DFT results

With PBEsol, we obtain for Cu2O3 (space group Fdd2) a unit cell volume (40 atoms) of 389.8 Å³. Calculations on trigonal Sn₂CaS₃ (space group P3̄m1, no. 164) with PBEsol yield a unit-cell volume (Z = 1) of 141.9 Å³. Calculations on orthorhombic Sc₅SbTe₄ (space group Immm, no. 71) with r2SCAN+rVV10 yield a unit cell volume of 503.2 Å³ and a number of atoms in the cell of 20. With PBE+U, we obtain for orthorhombic AgEu₂Si₃ (space group Fddd, no. 70) a unit-cell volume (96 atoms) of 2237 Å³. With MACE-MPA-0 (machine-learned potential), we obtain for orthorhombic Ta₂AlScO₈ (space group Cmmm, no. 65) a cell volume V (24 atoms) of 273.9 Å³. Calculations on cubic perovskite TlMgF₃ with LDA yield a unit-cell volume (5 atoms) of 64.01 Å³. Calculations on tetragonal BeS (space group P4₂/mnm, no. 136) with HSE06 yield a unit cell volume (8 atoms) of 119.8 Å³. With PET-OMat-S (machine-learned potential), we obtain for cubic SnSrO₃ a unit cell volume of 69.54 Å³ and a number of atoms in the cell of 5.